At the r²SCAN+rVV10 level, tetragonal Hf3Ba4O10 (space group I4/mmm) shows a volume of the conventional unit cell (Z = 2) of 520.5 Å³ and a volume per atom of 15.31 Å³.
According to r²SCAN0, hexagonal Ca3La3B5O15 (space group P6_3mc) has a unit-cell volume (Z = 2) of 605.3 Å³.
At the PBE level, orthorhombic Re2PrSi2 (space group Imma) shows a cell volume (Z = 4) of 367.0 Å³ and a volume per atom of 18.35 Å³.
According to PBEsol, trigonal Ti2TaO6 (space group P-31c) has a volume of the unit cell of 191.8 Å³ and a number of formula units Z of 2.
According to r²SCAN+rVV10, orthorhombic InNaCl4 (space group Pbcn) has a unit cell volume of 606.2 Å³ and a number of formula units Z of 4.
According to r2SCAN, tetragonal Mg5CaSr2 (space group I4/mmm) has a cell volume V of 503.7 Å³ and a number of formula units Z of 2.
According to PBE, rhombohedral Fe4O3S3 (space group R32) (remark: not the ground state; doubtful: the run may have ended in a false, metastable or unconverged electronic or spin state) has a conventional cell volume (hexagonal axes) of 369.1 Å³ and a number of atoms in the cell of 30.
At the PET-MAD-S 1.6+D3(BJ) (machine-learned potential) level, LaH2I (space group P-3m1) shows a cell volume V of 166.3 Å³, a number of formula units Z of 2 and a volume per atom of 20.79 Å³.